Calculated properties

formula	symmetry	functional	unit-cell volume (Z = 2) [Å³]	volume per atom [Å³]
Mo₅Nb	C2/m, no. 12	PET-MAD-S 1.6 (machine-learned potential)	192.5	16.04